Calculated properties

Q: What does r2SCAN give for Sc2Fe3Ge (P63/mmc)?
A: The resistivity times mean free path along worst axis is 126 ×10⁻¹⁶ Ω m².